Task: estimate the PET-OMAD-S (machine-learned potential) result for Cd₃S₂Se in No. 31.
Answer: cell volume per atom 26 Å³/atom

Task: estimate the DFT-HSE06 result for a thin (100)-oriented layer of GeNi₅ (roughly 11 Å in thickness, outermost Ni sites occupied by Pd).
Answer: calculated band gap 0.0 eV

Q: What does LC-ωPBE give for Ag₂Bi₂K₃Rb in No. 6?
A: The wavenumber of the lowest-lying optical phonon at the Brillouin zone centre (negative if imaginary) is 46.78 cm⁻¹.

Q: What does r2SCAN with HSE06 band edges give for a hydrogen interstitial in Bi₄O₁₁Ta₂ in No. 2 (at the chemical potential limit most favorable to the defect)?
A: The formation energy E_f of the defect with charge +1 for a Fermi level at the top of the valence band is -1.83 eV, the formation energy E_f of the defect with charge 0 for a Fermi level at the top of the valence band is 1.70 eV and the formation energy E_f of the defect with charge -1 for a Fermi level at the top of the valence band is 4.52 eV.

Task: estimate the DFT-PBEsol result for FeGe₄La₂Rh in No. 38 ((010) in-plane biaxial strain of +1.5%) (remark: doubtful: the average over energy may be far from the value at the Fermi level itself, and can even change the other way).
Answer: average DOS within approximately ±0.2 eV of the Fermi level 0.496 states/eV per atom

Q: What does DFT-r2SCAN give for Hf3Zr3TaN8 in R-3m?
A: The unscreened Drude plasma energy is 4.98 eV, the energy of the lowest-lying plasmon is 2.52 eV, the transparency window width above the plasmon energy is 0.21 eV, the plasmonic quality factor −ε1/ε2 at 633 nm is 2.8, the solar absorptance at zero transmittance is 31 % and the visible transmittance T_vis at a film thickness of 10 nm is 79 %.

Task: estimate the DFT-PBEsol result for Ag₃Al₂Sr in No. 191 (+3% [0001] uniaxial strain).
Answer: average DOS within approximately ±0.2 eV of the Fermi level 0.455 states/eV per atom and uniaxial stress (tension positive) 3.104 GPa

Task: estimate the DFT-HSE06 result for BiSmTe₃ in No. 160 (remark: 4f levels left out).
Answer: calculated minimum direct band gap 1.42 eV

Task: estimate the DFT-r2SCAN result for the (110) surface of Au₂InZr₂ in No. 127 (a half layer of In termination above Zr).
Answer: displacement of surface indium atoms away from the middle of the slab -0.05 Å

Q: What does vdW-DF2 give for diamond cubic Sn?
A: The a-axis length is 6.873 Å.
In the lab, it shows a = 6.47 Å (α).

Task: estimate the r2SCAN with HSE06 band edges result for a lithium-site vacancy in AlH₆K₂Li in No. 166 (equilibrated with the crystal's decomposition phases) (remark: further charges may be stable).
Answer: ΔHf (EF = E_VBM + Eg/2) 1.35 eV

Q: What does r2SCAN+rVV10 give for Td-IrNbTe₄ in No. 31?
A: The barrier height for layer gliding is 4.84 meV/Å^2 and the interlayer sliding barrier (at the harder gap if there are two) is 4.84 meV/Å^2.

Q: What does r2SCAN+rVV10 give for Fm-3m PbF2(110) on R-3m RbHoS2(10-14), fit 2?
A: The work of separation W_sep is 0.774 J m⁻², the minimum atom–atom distance between film and substrate is 2.20 Å and the interfacial dipole is -0.302 eV.

Task: estimate the r2SCAN+U result for Fe₁₁O₃₀V₈ in No. 2.
Answer: bulk modulus B0 181 GPa

Q: What does DFT-PBEsol give for HfN₂Nb in No. 227?
A: The net magnetic moment μ is 0.0 μ_B/atom.

Q: What does DFT-r2SCAN give for GeLi₂O₄Zn in No. 31?
A: The modulus of rigidity is 46.4 GPa, the E-modulus is 120 GPa, the Poisson ratio is 0.29, the density is 4.19 g/cm³, the incompressibility K is 93.9 GPa and the universal anisotropy index A^U is 0.21.

Task: estimate the DFT-r2SCAN result for the (401̄) surface of I₄SnSr in No. 12.
Answer: surface formation energy 0.1 J m⁻²

Task: estimate the DFT-HSE06 result for Br₄K₃Tl in No. 221 (remark: doubtful: it includes the strain energy of another functional's geometry).
Answer: excess enthalpy over a mechanical mixture of Fm3̄m KBr and Fm3̄m TlBr -3.435 meV/atom

Task: estimate the r2SCAN with spin–orbit coupling result for electrons in the conduction band of O₈Se₂SrZn in No. 148.
Answer: maximum power factor divided by relaxation time at 300 K 2.8 ×10¹⁰ W/(m K² s), maximum power factor divided by relaxation time at 600 K 7.7 ×10¹⁰ W/(m K² s) and maximum power factor divided by relaxation time at 900 K 14 ×10¹⁰ W/(m K² s)

Q: What does SevenNet-l3i5 (machine-learned potential) give for NiLuZn in P-62m?
A: The single-crystal elastic constant C44 is 33.78 GPa, the Poisson's ratio (Hill) is 0.414, the polycrystalline longitudinal elastic wave velocity vl is 3.421 km s⁻¹, the polycrystalline transverse sound velocity is 1.311 km s⁻¹ and the Debye temperature (elastic) is 171.3 K.

Task: estimate the r2SCAN+rVV10 result for H₂K₄Se₄ in No. 12.
Answer: average atomic basin volume of potassium from Bader analysis 22.5 Å³, average atomic basin volume of hydrogen from Bader analysis 8.2 Å³ and average atomic basin volume of selenium from Bader analysis 42.3 Å³

Task: estimate the DFT-HSE06 result for GaInY in No. 156 (remark: doubtful: it relaxed to a cell whose proportions differ from the given one's by over 8%).
Answer: wavenumber of the lowest-lying optical phonon at the Brillouin zone centre (negative if imaginary) 81.89 cm⁻¹

Task: estimate the DFT-r2SCAN result for a lithium interstitial in amorphous O₆₂.₅Al₂₅Si₁₂.₅ (averaged over sites) (remark: the same calculation in HSE06 failed its lab check; a learned potential made the glass).
Answer: trap level Et − Ev (+/0) 4.51 eV

Task: estimate the r2SCAN+rVV10 result for C₁₅H₁₁CrNO₃ in No. 2.
Answer: effective mass of holes in a direction inclined at 18° to [11̄1] 12 m_0 and effective hole mass at 20 degrees from the direction perpendicular to the a–c plane 22 m_0